According to r²SCAN-L, a neutral missing P atom in TaPO5 (P4/nmm) (28-atom supercell, referenced to the pure elements) (remark: doubtful: it includes the strain energy of another functional's geometry) has an E_form of 15.06 eV.
According to r2SCAN meta-GGA, a neutral missing Ir atom in Sr2Ir3O8 (C2/m) (Wyckoff site 4h, x = 0, y = 0.25, z = 0.5, iridium-rich growth) has an E_form of 1.67 eV.
According to r²SCAN+SOC, a neutral Ag vacancy (site 1 of 2) in AgSbTe2 (P-3m1) (36-atom cell, from the pure elements) (remark: doubtful: it includes the strain energy of another functional's geometry) has an E_form of 0.45 eV.
At the r2SCAN meta-GGA level, a neutral missing C atom (site 3 of 7) in Hf4Zr4C7N (Cm) (48-atom supercell, referenced to the pure elements) shows an E_form of 2.07 eV.
According to SG4, a neutral missing Cu atom in AgCuAl3 (I4mm) (45-atom supercell, referenced to the pure elements) (remark: doubtful: it includes the strain energy of another functional's geometry) has an E_form of 0.84 eV.
According to PET-MAD-S 1.6+D3(BJ) (machine-learned potential), a neutral missing S atom (site 2 of 4) in InGa3S4 (R3m) (32-atom supercell, referenced to the pure elements) has an E_form of 2.26 eV.
At the PET-OMat-S (machine-learned potential) level, neutral interstitial H in In2AlN2As (P3m1) (24-atom supercell, referenced to the pure elements) shows an E_form of 0.36 eV.
According to PET-OMAD-S (machine-learned potential), the neutral Sb self-interstitial in In4Al2P5Sb (P1) (48-atom supercell, referenced to the pure elements) has an E_form of 3.20 eV.